Calculated properties

Calculations on AgNpCl6 in R-3 with r²SCAN+rVV10 yield an electron density of states mass of 11 m_e, an effective density of conduction states at 300 K of 9.4e+20 per cm³, a distance to the next conduction band of its spin of 0.01 eV, a distance to the conduction bottom of the other spin of 0.87 eV, a hole mass of 2.7 m_e and a hole density of states mass of 4.0 m_e.
With GGA-PBEsol, we obtain for ordered MgS0.5Se0.5 in P-4m2 (+2.4% uniaxial strain along [001]) an energy relative to the unstrained cell of 1.149 meV/atom and a uniaxial stress, positive in tension of 0.668 GPa.
With r²SCAN, we obtain for ZrBe13 in Fm-3c a states at the Fermi level of 0.19 per eV per atom.
Calculations on Mn2VSe4 in C2/m with r²SCAN yield a bulk modulus of 68 GPa.